[DFT-r2SCAN] GaNbO4 [Pnc2]: largest linear electro-optic coefficient = 5.25 pm/V, max. electro-optic FOM (n³r) = 55.2 pm/V, maximum electro-optic figure of merit n³r/ε (ε along the field) = 2.92 pm/V
[DFT-r2SCAN] LiK3P2O7 [C222_1]: largest linear electro-optic coefficient = 0.28 pm/V, max. electro-optic FOM (n³r) = 0.99 pm/V, maximum electro-optic figure of merit n³r/ε (ε along the field) = 0.17 pm/V
[DFT-r2SCAN] MgZnS2 [P3m1]: largest linear electro-optic coefficient = 1.51 pm/V, max. electro-optic FOM (n³r) = 14.7 pm/V, maximum electro-optic figure of merit n³r/ε (ε along the field) = 1.94 pm/V